r2SCAN+rVV10 predicts that triclinic C₁₈H₂₄F₁₂N₈NiP₂ in P1̄ has a Ni 3d orbital occupancy per atom of 8.7, a band center ε_3d − E_VBM of occupied Ni states of -1.03 eV, a C 2p orbital occupancy per atom of 2.8, a band center ε_2p − E_VBM of occupied C states of -5.77 eV, a P 3p orbital occupancy per atom of 0.8 and a band center ε_3p − E_VBM of occupied P states of -8.72 eV.
r2SCAN+U predicts that a (120)-oriented surface of monoclinic manganese palladium fluoride (Mn₃PdF₈) in P2 has a surface energy per unit area of 0.67 J m-2.
r2SCAN+rVV10 predicts that a-Hf₁₈.₃Si₈.₁Al₃.₇Ti₃.₇O₆₆ (remark: a learned potential made the glass) has an ion-clamped dielectric constant of 3.69 and a static relative permittivity of 13.8.
HSE06 + SOC gives holes in monoclinic AsAu₂P₂ in C2/m a S (900 K, doping 1e+18 cm⁻³) of -17 μV/K, a S (900 K, doping 1e+19 cm⁻³) of 8 μV/K, a S (900 K, doping 1e+20 cm⁻³) of 143 μV/K and a S (900 K, doping 1e+21 cm⁻³) of 70 μV/K.